Calculated properties

crystal; space group; case; method; remark; result
Rh3Ni2Ca; P6/mmm; -; r2SCAN meta-GGA; -; "mean Bader charge on calcium atoms 1.42 e; mean Bader charge on nickel atoms -0.03 e; mean Bader charge on rhodium atoms -0.45 e"
PaOI; R-3m; -; r2SCAN+rVV10; -; "oxygen electric field gradient (Vzz) 1.52 ×10²¹ V/m²; O-site field-gradient asymmetry parameter 0.05; O quadrupolar coupling magnitude 0.943 MHz; highest ν_NQR(O) 0.283 MHz; iodine electric field gradient (Vzz) 9.88 ×10²¹ V/m²; I-site field-gradient asymmetry parameter 0.06"
Li2FeAlO4; Pmn21; -; rSCAN; doubtful; hole effective mass mh* harmonically averaged over directions 3.506 mₑ
AuPt9Ni2; P4/mmm; -; r2SCAN meta-GGA; -; "Ni 3d projected DOS at the Fermi level (states/eV per Ni atom) 1.91; Pt 5d projected DOS at the Fermi level (states/eV per Pt atom) 1.06; Au 5d projected DOS at the Fermi level (states/eV per Au atom) 0.34"
ZnSrAsI; R-3m; -; r2SCAN+rVV10; -; average electron effective mass 0.16 mₑ
SnCsSbSe3; P21/m; -; r2SCAN+rVV10; -; "calculated smallest direct gap 1.00 eV; calculated electronic band gap Eg with SOC included 0.85 eV"
Hg3MgSSe2Te; Cm; -; DFT (PBEsol); without LO-TO splitting; ω_max(Γ) 326 1/cm
ZnMg3O4; P-43m; N at the O position; r2SCAN with HSE06 band edges; -; "acceptor level (-/0) above Ev 2.87 eV; acceptor level (-/0) below Ec 1.58 eV"
ZnFeMn2C; P4/mmm; -; PBEsol+SOC; -; "density of states within about 0.2 eV of the Fermi energy 0.913 states/eV per atom; highest spin moment of any atom 2.232 μB; maximum absolute site-resolved orbital moment m_orb 0.063 μB"
HgCsCl3; P32; -; r2SCAN+rVV10; -; energy separation between the two highest valence bands 0.00 eV
Bi2Sr2Te5; P-3m1; neutral Te vacancy defect, under tellurium-rich conditions; r2SCAN+rVV10; -; E_form 2.21 eV
Ca2Na3SbS6; C2/m; -; r2SCAN + spin-orbit coupling; -; "spin splitting of the valence band 0.00 meV; valence-band spin-splitting constant 0.00 eV Å; magnitude of the conduction-band spin splitting 0.00 meV; k-linear conduction-band spin-splitting coefficient 0.00 eV Å"
BaZnP2O7; P-1; -; r2SCAN meta-GGA; without LO-TO splitting; ω_max(Γ) 1220 1/cm
Ga2Hf; I41/amd; -; r2SCAN + spin-orbit coupling; The undoped crystal's own electrons and holes change the coefficient by 10 μV/K or more up to 10²¹ per cm³ at 300 K, up to 10²¹ at 600 K and up to 10²¹ at 900 K, and the second set's often at heavier doping and lower temperature too. Those values hang on the overlap, and on giving electrons and holes the same relaxation time. HSE06 gives these bands no gap; "σaa/τ at zero doping and T = 300 K 370 ×10¹⁸ per Ω m s; σaa/τ at zero doping and T = 600 K 370 ×10¹⁸ per Ω m s; σaa/τ at zero doping and T = 900 K 370 ×10¹⁸ per Ω m s; intrinsic electrical conductivity in the c direction divided by the relaxation time at 300 K 240 ×10¹⁸ per Ω m s; intrinsic electrical conductivity in the c direction divided by the relaxation time at 600 K 240 ×10¹⁸ per Ω m s; intrinsic electrical conductivity in the c direction divided by the relaxation time at 900 K 230 ×10¹⁸ per Ω m s"
AlZr6As2; -; (10-10)-cut slab, ca. 13 Å thick, in the ordered crystal's own setting, outermost Zr sites occupied by Hf; r2SCAN meta-GGA; -; density of states within about 0.2 eV of the Fermi energy 0.872 states/eV per atom
IrAlF6; R-3; -; r2SCAN meta-GGA; -; "cell parameter a 4.876 Å; c-axis length 13.17 Å; mass per unit volume 6.122 g/cc; average nearest-neighbor distance 1.832 Å"